DFT-PBEsol run on cubic Heusler Mn3Ga (remark: not the ground state) finished: total spin moment per formula unit = 2.82 μB
DFT-r2SCAN run on Mo3Al2Si4 in C2 finished: total magnetic moment = 0.00 μB/formula unit
r2SCAN+rVV10 run on W18Se35S in P3m1 finished: total spin moment = 0.00 μB/formula unit
DFT-r2SCAN run on KAgBeF5 in C2/c finished: magnetic moment = 0.00 μB/formula unit
HISS run on LiNd2O3H in Immm (remark: other calculations of this phase find no net moment) finished: magnetic moment per formula unit = 6.00 μB
DFT-PBE run on awaruite (Ni3Fe) finished: total magnetic moment = 4.66 μB per formula unit
DFT-r2SCAN run on rhombohedral Y2Ni7 (remark: the magnetic order is undecided) finished: M_tot per f.u. = 1.72 Bohr magnetons
DFT-r2SCAN run on BaGd2NiO5 in Immm finished: M_tot per f.u. = 0.00 Bohr magnetons
DFT (LDA) run on HfTiSi in F-43m (remark: another spin order may be lower) finished: M_tot per f.u. = 1.16 Bohr magnetons
r2SCAN+rVV10 run on CsZn2AlS4 in Ima2 finished: magnetic moment per formula unit = 0.00 μB
DFT-r2SCAN run on SrCu2O2 in I4_1/amd finished: total magnetic moment = 0.00 μB per formula unit
PBE+U run on MnFe2O3 in Cmmm finished: magnetic moment = 0.00 μB per formula unit